Computed values

| Crystal | Space group | Case | Method | Remark | Result |
|---|---|---|---|---|---|
| YZnGa | P6<sub>3</sub>mc | gap: HSE06, wavelength: 365, period: 100, width: 30, height: 150 | r2SCAN, with independent particles | - | film RI at 365 nm 2.69; film k at 365 nm 2.27 |
| Ti<sub>3</sub>NbRh<sub>4</sub> | Pmma | - | r2SCAN meta-GGA | - | mean atomic volume 15.1 A^3/atom |
| SbHSF<sub>10</sub> | P2<sub>1</sub>/c | - | r2SCAN+rVV10 | - | nearest-neighbour bond length d(H–F) 0.95 Å; nearest-neighbour bond length d(S–F) 1.53 Å; nearest-neighbour bond length d(Sb–F) 1.88 Å |
| Ruddlesden-Popper Sr2TiO4 | I4/mmm | - | HSE06 hybrid DFT | the highest polar mode's | Γ-point TO mode frequency 545 1/cm |
| Sr<sub>2</sub>MnO<sub>3</sub>F | P4/nmm | - | r2SCAN+U shifted to the HSE06 gap | - | refractive index n (λ → ∞) 1.88; high-frequency relative permittivity 3.54; refractive index at 589 nm 1.93; birefringence Δn at long wavelengths 0.116; birefringence Δn at 589 nm 0.141; V-number 26 |
| Ta4N5 | I4/m | at 600 K | r2SCAN meta-GGA | - | 50% quantile of the κ<sub>L</sub>-weighted phonon frequency distribution 78 1/cm; 90% quantile of the κ<sub>L</sub>-weighted phonon frequency distribution 162 1/cm |
| RhCu<sub>5</sub>Al<sub>6</sub> | Cmmm | - | r2SCAN meta-GGA | metallic, and in good metals electrons carry most of the heat | Pugh's ductility index (B/G) 2.38; v<sub>l</sub> 6.12 km s⁻¹; transverse speed of sound 3.18 km s⁻¹; Debye-averaged speed of sound 3.55 km s⁻¹; θ<sub>D</sub> 451 K; minimum lattice thermal conductivity κ<sub>min</sub> 1.3 W m⁻¹ K⁻¹ |
| Rb<sub>2</sub>PuO<sub>2</sub>Cl<sub>4</sub> (100) | C2/m | terminated by Rb over O, from the bulk band edges | r2SCAN+rVV10 | - | E<sub>vac</sub> − E<sub>CBM</sub> 5.07 eV |